According to HSE, PtBeS (Pca2$_1$, no. 29) has a unit cell volume (Z = 4) of 227.6 Å³ and a volume per atom of 18.97 Å³.
According to PBE+D3(BJ), HfO2 (P-3m1) has a unit cell volume (Z = 1) of 41.78 Å³.
At the r2SCAN+rVV10 level, hexagonal lanthanum oxysulphide shows a cell volume V of 98.30 Å³ and a number of atoms in the cell of 5.
According to MACE-MPA-0 (machine-learned potential), PtCd$_2$O$_4$ (Cmmm, no. 65) has a unit cell volume (14 atoms) of 205.2 Å³ and a volume per atom of 14.65 Å³.
According to HSE, AlHg$_2$AgS$_4$ (Pmn2$_1$, no. 31) has a unit-cell volume (Z = 2) of 378.2 Å³.
According to r2SCAN+rVV10, MoNa$_2$Br$_6$ (R-3, no. 148) has a conventional cell volume (hexagonal axes) of 765.4 Å³ and a number of formula units Z of 3.
At the GGA-PBEsol level, PtCd3Se3Te (P4/mmm) shows a volume of the conventional unit cell of 174.9 Å³ and a number of atoms in the cell of 8.
At the GGA-PBEsol level, Al$_{31}$NiV$_{64}$C$_{32}$ (P-6m2, no. 187) shows a unit-cell volume of 1492 Å³, a number of atoms in the cell of 128 and a volume per atom of 11.66 Å³.
According to r²SCAN, Mn$_2$LuSi$_2$ (I4/mmm, no. 139) has a unit cell volume of 151.8 Å³ and a number of formula units Z of 2.
At the r2SCAN+rVV10 level, C$_{15}$H$_{10}$MnO$_7$ (C2/c, no. 15) shows a cell volume of 1290 Å³, a number of atoms in the cell of 132 and a volume per atom of 9.770 Å³.
According to Stillinger-Weber (force field), ZnCd$_2$SeTe$_2$ (P3m1, no. 156) has a conventional cell volume of 179.5 Å³, a number of formula units Z of 1 and a volume per atom of 29.92 Å³.
At the r²SCAN level, Er2LuC2 (Fddd) shows a conventional cell volume of 1526 Å³ and a number of atoms in the cell of 80.
According to MACE-MPA-0 (machine-learned potential), NaErTe2 (R-3m) has a volume of the conventional unit cell (hexagonal axes, Z = 3) of 381.0 Å³ and a volume per atom of 31.75 Å³.
At the r2SCAN+U level, zircon scandium orthovanadate shows a unit cell volume (Z = 4) of 281.5 Å³.
At the r2SCANh level, CuGaSi2N4 (I-4) shows a volume of the unit cell (16 atoms) of 159.5 Å³ and a volume per atom of 9.970 Å³.
According to vdW-DF2, Re$_3$B (Cmcm, no. 63) has a unit cell volume (16 atoms) of 212.6 Å³ and a volume per atom of 13.29 Å³.
According to GGA-PBEsol, SnGaFe$_{12}$ (P2/m, no. 10) has a unit cell volume of 166.0 Å³ and a number of formula units Z of 1.
According to r2SCAN+rVV10, Ba2CaPbS4 (P2/m) has a unit cell volume (Z = 1) of 227.6 Å³.
According to PBEsol+U, TaVO5 (P21/m) has a unit cell volume (14 atoms) of 179.9 Å³.
According to MACE-MPA-0 (machine-learned potential), SnInAg$_6$ (P4/mmm, no. 123) has a cell volume V (8 atoms) of 154.2 Å³.
At the SOGGA level, HgCd$_3$Sb$_4$P$_4$ (R3m, no. 160) shows a conventional cell volume (hexagonal axes) of 795.8 Å³, a number of atoms in the cell of 36 and a volume per atom of 22.11 Å³.
According to r2SCANh, FrRb$_{11}$O$_{11}$C$_{12}$N$_{12}$S (P1, no. 1) has a unit cell volume of 912.0 Å³ and a number of formula units Z of 1.
At the r²SCAN level, Cr$_2$SrRb$_2$O$_8$ (R-3m, no. 166) shows a volume of the unit cell (hexagonal axes) of 621.7 Å³, a number of atoms in the cell of 39 and a volume per atom of 15.94 Å³.
According to GGA-PBE, CoLiCsF$_4$ (P4/mmm, no. 123) (remark: not the ground state) has a unit-cell volume of 118.7 Å³ and a number of formula units Z of 1.